First-principles data

Formula	Symmetry	Functional	Result
rock-salt VN	#225	DFT-LDA	conventional cell volume 66.72 Å³; number of atoms in the cell 8; volume per atom 8.339 Å³
Na3Ag2Cl5 (sodium silver chloride)	#71	DFT (PBEsol)	conventional cell volume (Z = 2) 422.1 Å³
Rb2ScAl9C2Se12	#115	r2SCAN meta-GGA	conventional cell volume (Z = 1) 587.9 Å³
VO2	Imm2	r²SCAN+U	conventional cell volume 269.5 Å³; number of atoms in the cell 24
FeTaSe2Te2	#187	rVV10	conventional cell volume 142.2 Å³; number of atoms in the cell 6
La15In4Al intermetallic	#123	r2SCAN meta-GGA	conventional cell volume 647.6 Å³; number of formula units Z 1; volume per atom 32.38 Å³
In3GaN4 (indium gallium nitride)	#8	DFT (PBE)	conventional cell volume 244.1 Å³; number of formula units Z 2
SnSb2Te4	#63	r²SCAN+rVV10	conventional cell volume 920.9 Å³; number of formula units Z 4
NbPtSi	Imma	r2SCAN meta-GGA	conventional cell volume 179.6 Å³; number of atoms in the cell 12
U2PtC2	I4/mmm	MACE-MPA-0 (machine-learned potential)	conventional cell volume (10 atoms) 153.9 Å³
Zr3Ru intermetallic	#71	optB86b-vdW	conventional cell volume 157.3 Å³; number of formula units Z 2
KLi2BO3	#38	r2SCAN meta-GGA	conventional cell volume (Z = 2) 205.1 Å³